Simulation summary

We ran DFT (PBEsol) on Hg2 Se1 Te1(11-20) [P3m1] (6.6 Å thick layer) and found that its surface electron affinity χ is 4.19 eV.

When neutral V_Te in a sheet of Se1 Te1 W1 (36-atom host supercell) is calculated with DFT (PBEsol) (remark: doubtful), the electron affinity χ is 4.22 eV.

We ran DFT (PBE) on a sheet of ScBiSb2Te6 (+0.5% biaxial strain in its plane) (remark: doubtful) and found that its electron affinity χ is 3.98 eV.

We ran HSEsol on an ultrathin sheet of Bi2 Te3 and found that its electron affinity χ is 4.55 eV.

When Ga2 In1 N3(1 1 0) [Cmc2₁] (9.9 Å thick layer) is calculated with DFT (PBEsol), the surface electron affinity χ is 4.47 eV.

We ran PBE+D3(BJ) on an ultrathin sheet of Ge1 S1 Se5 Sn2 [Cm] (thickness of 3 layers) (remark: doubtful) and found that its surface electron affinity χ is 5.54 eV.

We ran hybrid DFT (HSE06) on the (11-20) surface of InGaAlSb3 [P3m1] (4.4 Å film) and found that its surface electron affinity χ is 3.55 eV.

We ran PW91 on an ultrathin sheet of Se2 W1 (bilayer, one layer rotated by 180°, Se directly above W) and found that its electron affinity χ is 3.64 eV.

We ran DFT (PBEsol) on a sheet of CrSnTe3 and found that its electron affinity χ is 4.68 eV.

We ran DFT (PBEsol) on O2 Si1(1 0 0) [Pna2₁] (5.1 Å thick layer) and found that its surface electron affinity χ is 2.93 eV. When O2 Si1 (phase not stated) is measured, the surface electron affinity is 0.9 eV.

We ran r²SCAN+rVV10 on the (10-10) surface of Mg4PBr5 [P-62m] (13.6 Å film) and found that its surface electron affinity χ is 2.94 eV.

We ran r²SCAN+D3(BJ) on an ultrathin sheet of Ga1 In1 Se2 [R3m] (thickness of 3 layers) (remark: doubtful) and found that its surface electron affinity χ is 4.88 eV.

When a sheet of GeS (+1.6% uniaxial strain in its plane, at right angles to a shortest lattice vector, other dimensions held) is calculated with DFT (PBE), the electron affinity χ is 3.24 eV.

We ran DFT (r2SCAN) on an ultrathin sheet of Ga1 In1 S2 (remark: doubtful) and found that its electron affinity χ is 4.44 eV.

When Cu3 In1 O2(0001) [R-3m] (13.0 Å thick layer) is calculated with DFT (PBEsol), the surface electron affinity χ is 4.05 eV.

When the (100) surface of ZrO2 [Pca21] (10.5 Å film) is calculated with DFT (PBE) (remark: doubtful: a label or description may not fit the structure that was computed), the surface electron affinity χ is 3.70 eV. As measured, ZrO2 (phase not stated) has a surface electron affinity of 2.5 eV.